Simulation summary

formula, symmetry, method, result
Sc2Hf2Pd9Pt3, "Cm, no. 8", DFT (PBEsol), unit cell volume 493.3 Å³; number of atoms in the cell 32
K2NaH2IO6·4H2O, "P-1, no. 2", r2SCAN+rVV10, unit cell volume 478.6 Å³; number of formula units Z 2
Cd2BeSSe2, "P3m1, no. 156", DFT (r2SCAN), unit cell volume (6 atoms) 141.9 Å³
Mg2Si, "Fm-3m, no. 225", vdW-DF-C09, unit cell volume (12 atoms) 258.5 Å³; volume per atom 21.54 Å³
Li4ZnN2, "R-3m, no. 166", vdW-DF2, "unit cell volume (hexagonal axes, 21 atoms) 226.0 Å³"
Sr2AuZn, "R3m, no. 160", DFT (PBEsol), "unit cell volume (hexagonal axes, Z = 3) 401.7 Å³"
Zn2ThSi4O12, "P4/nbm, no. 125", DFT (r2SCAN), unit cell volume (Z = 2) 435.1 Å³; volume per atom 11.45 Å³
ZrMoP2, "Imm2, no. 44", PET-OMat-S (machine-learned potential), unit cell volume (8 atoms) 131.3 Å³
FeCoSn2, P6/mmm, MACE-MPA-0 (machine-learned potential), unit cell volume 208.5 Å³; number of atoms in the cell 12
rock-salt GaTe, Fm-3m, DFT (PBEsol), unit cell volume (Z = 4) 195.3 Å³
Ti8MnWCo2, "C2/m, no. 12", DFT-LDA, unit cell volume 332.1 Å³; number of formula units Z 2; volume per atom 13.84 Å³
RuIn3, "P4_2/mnm, no. 136", DFT (PBE), unit cell volume (16 atoms) 368.5 Å³
CdAlSbTe, R3m, r2SCAN+rVV10, unit cell volume (hexagonal axes) 378.7 Å³; number of formula units Z 3
C28H22Ag2Cl2O8, "P-1, no. 2", r2SCAN+rVV10, unit cell volume 615.0 Å³; number of formula units Z 1
NaAuTe, "Pmma, no. 51", DFT (r2SCAN), unit cell volume 181.9 Å³; number of formula units Z 2; volume per atom 30.32 Å³
InW3Te3, "P6_3/m, no. 176", DFT (r2SCAN), unit cell volume (14 atoms) 372.0 Å³